Task: estimate the GGA-PBEsol result for OZr3 (P6322, No. 182) ((0001) biaxial strain, ε = -1%).
Answer: D(E) averaged from about 0.2 eV below to about 0.2 eV above EF 0.708 states/eV per atom, strain energy 2.787 meV per atom and half-trace of the in-plane stress tensor (compression negative) -2.567 GPa

Q: What does r²SCAN give for Rh4Sc5Zn (P4/mmm, No. 123)?
A: The perceptual lightness L* is 74, the a* value is 6, the CIE b* is 16 and the CIE 1976 a,b chroma is 17.

Task: estimate the PBEsol+SOC result for MnFeGe (Pmmn) (+2.4% biaxial strain in the (001) plane).
Answer: computed E_gap 0.00 eV

Task: estimate the r²SCAN result for the Mössbauer hyperfine parameters of 197Au in AuMgPdSc (F-43m, No. 216).
Answer: Au quadrupole splitting 0.00 mm/s

Task: estimate the HSE result for a Bi_{Si}-C_{i} pair in elemental silicon (Si) (remark: the host may rearrange around Bi_Si–C_i(-1)).
Answer: total magnetization for charge state q = -1 0 μB

Task: estimate the r²SCAN+U result for Mn2O6V (P42/mnm, No. 136).
Answer: Curie temp. 153 K, mean-field critical temperature 281 K, Curie-Weiss temperature θCW 79 K, energy width of the spin-wave spectrum 295 meV, spin-wave stiffness 47 meV Å² and micromagnetic exchange stiffness 1.6 pJ/m

Q: What does GGA-PBEsol give for Cu2Pd2Sn (C2/m, No. 12) ((001) biaxial strain, ε = +2%)?
A: The power reflection coefficient at 589 nm is 54.99 %, the n at 589 nm is 1.843, the imaginary refractive index (589 nm) is 2.881, the n at 193 nm is 1.542 and the imaginary refractive index (193 nm) is 1.829.

Task: estimate the r²SCAN with HSE06 band edges result for Sb on Te's site in alpha-TeO2 (P41212) (in the growth that favours it most).
Answer: formation energy with the Fermi level at midgap 0.54 eV

Q: What does r²SCAN+rVV10 give for PbSnH2Cl8 (C2/m)?
A: The electron band mass is 4.00 m0.

Q: What does HSE give for AtBaH2 (Fmmm, No. 69)?
A: The computed lowest direct bandgap is 3.76 eV, the computed Eg^SOC is 3.22 eV and the computed minimum direct band gap with spin-orbit coupling is 3.26 eV.

Task: estimate the r²SCAN result for AsCa4NTe (Cmcm, No. 63).
Answer: directionally averaged hole effective mass (harmonic mean) 0.337 m0

Task: estimate the r²SCAN result for inverse perovskite GeOSr3 (Pnma, No. 62).
Answer: volumetric mass density 4.53 g/cm³, decomposition energy (negative if stable) -17 meV per atom and cohesive energy 4.02 eV atom⁻¹

Q: What does PET-MAD-S 1.6 (machine-learned potential) give for As4BiGa4In (Imm2, No. 44)?
A: The VRH shear modulus G is 33.17 GPa, the Young's modulus (Voigt–Reuss–Hill average) is 83.04 GPa, the Voigt-Reuss-Hill Poisson ratio ν_VRH is 0.252, the longitudinal sound velocity vl (polycrystalline) is 4.136 km/s, the speed of sound (shear waves, polycrystal) is 2.382 km/s and the ΘD (elastic) is 267.1 K.

Q: What does r²SCAN give for the (0 1 0) AuGd surface (Cmcm, No. 63)?
A: The surface energy per unit area is 0.99 J/m².

Task: estimate the r²SCAN result for Ca6LaSr5 (Immm, No. 71).
Answer: mean atomic volume 48.0 Å³ per atom

Q: What does r²SCAN give for Y6Ag2Ge (P-62m)?
A: The Ge 4p orbital occupancy per atom is 3.3 and the band center ε_4p − EF of occupied Ge states is -2.28 eV.

Task: estimate the HSE result for F9O3V4 (P1, No. 1).
Answer: largest sphere-integrated V moment magnitude 1.43 μB and largest sphere-integrated O moment magnitude 0.17 μB

Task: estimate the MS-PBEl result for As2Li2MgZn (P-4m2, No. 115) (superlattice with 1/1 periodicity).
Answer: electron band mass 0.11 m0

Task: estimate the r²SCAN+U result for Ca4O11Ti4 (P1, No. 1).
Answer: modulus of rigidity (G) 81.8 GPa, elastic modulus 209 GPa, Poisson's coefficient ν 0.28, volumetric mass density 3.87 g/cm³, bulk modulus 154 GPa and Ranganathan–Ostoja-Starzewski anisotropy index 0.19

Q: What does r²SCAN+rVV10 give for SrSn (010) [Cmcm] on TiB (001) [Pnma]?
A: The ideal work of separation is 1.70 J/m², the shortest nearest-neighbour distance across the interface is 2.72 Å and the contact potential across the interface is -1.73 eV.

Task: estimate the r²SCAN result for CoMn5 (Cmmm, No. 65).
Answer: electric field gradient Vzz at Co 0.53 ×10²¹ V/m², asymmetry parameter of the electric field gradient at Co 0.84, modulus of the cobalt nuclear quadrupole coupling e²Qq/h 5.42 MHz and Co NQR frequency ν_NQR (highest line) 1.07 MHz

Task: estimate the r²SCAN result for FrLiO3Pb (P21/m, No. 11).
Answer: hole mass 4° off the c-axis 1.9 m0, effective mass of holes in the b direction 3.7 m0 and hole effective mass at 4 degrees from the direction perpendicular to the bc plane 25 m0

Q: What does GGA-PBEsol give for BaClS (C2/m, No. 12) (remark: without LO-TO splitting)?
A: The highest phonon wavenumber at q = 0 (without LO–TO splitting) is 468 1/cm.

Q: What does r²SCAN+rVV10 give for AuS4TaTl2 (Fddd, No. 70)?
A: The energy above the convex hull is 64 meV per atom, the cohesive energy is 4.31 eV atom⁻¹, the volumetric mass density is 7.21 g/cm³ and the formation energy with SOC is -0.616 eV atom⁻¹.